Q: What does r2SCAN meta-GGA give for BaMo2O5(SeO3)2 (Cmc21, no. 36) (at 300 K)?
A: The isochoric heat capacity is 2.00 MJ/(m³ K).

Task: estimate the DFT-LDA result for Ag5Au (Pmmm).
Answer: density of states within about 0.4 eV of the Fermi level 0.263 states/eV per atom

Task: estimate the r²SCAN+rVV10 result for K3Bi2NpTe6 (C2/m).
Answer: mean electron effective mass 0.68 electron masses

Task: estimate the HSE06 hybrid DFT result for HgUI6 (P-1, no. 2).
Answer: theoretical band gap 2.17 eV

Task: estimate the r2SCAN meta-GGA result for Ir2WAl (P4/mmm).
Answer: shear modulus 185 GPa, Young's modulus 460 GPa, Poisson ratio 0.25, density 17.5 g/cm³, hydrostatic bulk modulus 302 GPa and universal anisotropy index 0.22

Task: estimate the r2SCAN meta-GGA result for Zr4Zn2C (Fd-3m, no. 227).
Answer: formation energy -0.47 eV per atom

Q: What does PET-MAD-S 1.6 (machine-learned potential) give for W3MoC4 (Cmm2, no. 35)?
A: The lowest optical phonon at the zone centre (negative if imaginary) is 162.4 cm⁻¹.

Task: estimate the r²SCAN+rVV10 result for Sr5Pd2Bi5 (C2/m, no. 12).
Answer: plasma frequency 1.96 eV, rms Fermi velocity 4.26 ×10⁵ m/s, resistivity times mean free path 59.0 ×10⁻¹⁶ Ω m², lowest plasma frequency 0.53 eV, highest plasma frequency 2.94 eV and resistivity times mean free path along best axis 27.2 ×10⁻¹⁶ Ω m²